Calculated properties

crystal, space group, method, result
Ga₅N₃Sb₂, R3m, PBEsol, cell volume V (hexagonal axes) 491.9 Å³; number of formula units Z 3
Zr₂Si, I4/mcm, r²SCAN, cell volume V 232.8 Å³; number of atoms in the cell 12
SnNiZr₁₀Sb₄, I422, PBE, cell volume V 692.2 Å³; number of atoms in the cell 32
Ba31ScO31N, P4mm, r2SCAN0, cell volume V (Z = 1) 1329 Å³
V₂Hf₂C₃N, R3̄m, PBEsol, cell volume V (hexagonal axes) 247.2 Å³; number of atoms in the cell 24
Mo₆LiNa₃Se₈, P1̄, r2SCANh, cell volume V (18 atoms) 362.3 Å³; volume per atom 20.13 Å³
ZrCu5, F-43m, r²SCAN, cell volume V (24 atoms) 317.8 Å³
C₁₆H₁₅Br₃S₂, P1̄, r2SCAN+rVV10, cell volume V (72 atoms) 835.2 Å³
Ta₅Ti₃, P4̄m2, r²SCAN, cell volume V 142.7 Å³; number of atoms in the cell 8
Mo₆CuSe₈, R3̄, r²SCAN, cell volume V (hexagonal axes) 925.2 Å³; number of atoms in the cell 45
Ti₃ZrGe₂, I4mm, PET-MAD-S 1.6 (machine-learned potential), cell volume V (12 atoms) 208.1 Å³; volume per atom 17.34 Å³
HfSnO₄, Cmmm, PBE, cell volume V (12 atoms) 152.9 Å³; volume per atom 12.74 Å³